crystal, symmetry, theory, result, measured
Ti2CoPt, P4/mmm, r2SCAN, Curie point Tc 345 K; mean-field ordering temperature 406 K; Curie–Weiss temperature 406 K, -
VAsO4, P2_1/c, r2SCAN, Curie point Tc 41 K; mean-field ordering temperature 58 K; Curie–Weiss temperature 58 K; magnon energy bandwidth 23 meV; spin-wave stiffness 41 meV Å²; magnetic exchange stiffness (Aex) 0.47 pJ/m, -
BaRu2O8, C2/m, r2SCAN, Curie point Tc 83 K; mean-field ordering temperature 124 K; Curie–Weiss temperature 124 K; magnon energy bandwidth 106 meV, -
Sc5In4, P6_3/mcm, r2SCAN, Curie point Tc 44 K; mean-field ordering temperature 61 K; Curie–Weiss temperature 61 K; magnon energy bandwidth 103 meV, -
VO2, C2/c, r²SCAN+U, Curie point Tc 81 K; mean-field ordering temperature 126 K; Curie–Weiss temperature 126 K; magnon energy bandwidth 113 meV; spin-wave stiffness 86 meV Å²; magnetic exchange stiffness (Aex) 1.0 pJ/m, "VO2 (rutile, P42/mnm): Curie-Weiss temperature -720 K (magnetic susceptibility)"
Fe5As4, I4/m, r2SCAN, Curie point Tc 779 K; mean-field ordering temperature 1440 K; Curie–Weiss temperature 1360 K; magnon energy bandwidth 711 meV, -
Ba3YPd2O9, P63/mmc, r2SCAN, Curie point Tc 55 K; mean-field ordering temperature 85 K; Curie–Weiss temperature 85 K; magnon energy bandwidth 163 meV, -
LiMnCrF6, P-31c, r²SCAN+U, Curie point Tc 5.2 K; mean-field ordering temperature 7.4 K; Curie–Weiss temperature 6.5 K; magnon energy bandwidth 1.9 meV; spin-wave stiffness 2.5 meV Å²; magnetic exchange stiffness (Aex) 0.08 pJ/m, "LiMnCrF6 (LiMnGaF6 type, trigonal, P321): Curie-Weiss temperature -8 K (90 to 473 K); LiMnCrF6 (P321): Curie temperature 23 K"
Ag2MnAuCl8, P-1, r²SCAN+U, Curie point Tc 12 K; mean-field ordering temperature 17 K; Curie–Weiss temperature 17 K; magnon energy bandwidth 3.6 meV; spin-wave stiffness 14 meV Å²; magnetic exchange stiffness (Aex) 0.08 pJ/m, -
EuRh3B2, P6/mmm, r²SCAN+U, Curie point Tc 105 K; mean-field ordering temperature 148 K; Curie–Weiss temperature 148 K; magnon energy bandwidth 17 meV, "EuRh3B2 (phase not stated): Curie temperature 46 K, Curie-Weiss temperature -40 K"
BaCu(CO3)F2, Pbcm, r2SCAN, Curie point Tc 4.6 K; mean-field ordering temperature 7.9 K; Curie–Weiss temperature 7.9 K; magnon energy bandwidth 7.3 meV; spin-wave stiffness 10 meV Å²; magnetic exchange stiffness (Aex) 0.04 pJ/m, -
AgMn2Cl6, P-31m, r2SCAN, Curie point Tc 185 K; mean-field ordering temperature 206 K; Curie–Weiss temperature 206 K, -